Calculated properties

monoclinic GaNi8Si2 (C2/m, No. 12) by DFT-r2SCAN => E_hull 58 meV/atom, E_coh 4.84 eV atom⁻¹, density of states at the Fermi level 0.64 per eV per atom, band-structure Sommerfeld coefficient γ_band 16.6 mJ/(mol K²), density ρ 8.30 g/cm³
tetragonal Ge4Ni15Pd (P4/mmm, No. 123) by DFT-r2SCAN => E_hull 47 meV/atom, E_coh 4.64 eV atom⁻¹, density of states at the Fermi level 0.76 per eV per atom, band-structure Sommerfeld coefficient γ_band 35.8 mJ/(mol K²), density ρ 9.48 g/cm³
hexagonal BiN2Sc4Sn (P-6m2, No. 187) by DFT-r2SCAN => E_hull 137 meV/atom, E_coh 5.24 eV atom⁻¹, density of states at the Fermi level 0.51 per eV per atom, band-structure Sommerfeld coefficient γ_band 9.60 mJ/(mol K²), density ρ 6.42 g/cm³, ΔH_f (incl. SOC) -1.330 eV atom⁻¹
La6RhAl2 (P-62m) by DFT-r2SCAN => E_hull 60 meV/atom, E_coh 4.39 eV atom⁻¹, density of states at the Fermi level 1.19 per eV per atom, band-structure Sommerfeld coefficient γ_band 25.29 mJ/(mol K²), density ρ 6.06 g/cm³
tetragonal Ga2LaNiPt (P4/nmm, No. 129) by DFT-r2SCAN => E_hull 43 meV/atom, E_coh 4.79 eV atom⁻¹, density of states at the Fermi level 0.57 per eV per atom, band-structure Sommerfeld coefficient γ_band 6.70 mJ/(mol K²), density ρ 9.74 g/cm³, ΔH_f (incl. SOC) -0.798 eV atom⁻¹
tetragonal CaLaSr2 (P4mm, No. 99) by DFT-r2SCAN => E_hull 80 meV/atom, E_coh 2.33 eV atom⁻¹, density of states at the Fermi level 0.77 per eV per atom, band-structure Sommerfeld coefficient γ_band 7.28 mJ/(mol K²), density ρ 3.04 g/cm³
tetragonal AsCo5Cr (P4/mmm, No. 123) by DFT-r2SCAN => E_hull 278 meV/atom, E_coh 4.12 eV atom⁻¹, density of states at the Fermi level 0.80 per eV per atom, band-structure Sommerfeld coefficient γ_band 13.23 mJ/(mol K²), density ρ 8.36 g/cm³
cubic GaTe8V4 (F-43m, No. 216) by r2SCAN+rVV10 => E_hull 14 meV/atom, E_coh 3.82 eV atom⁻¹, density of states at the Fermi level 0.09 per eV per atom, band-structure Sommerfeld coefficient γ_band 2.7 mJ/(mol K²), density ρ 6.32 g/cm³, ΔH_f (incl. SOC) -0.520 eV atom⁻¹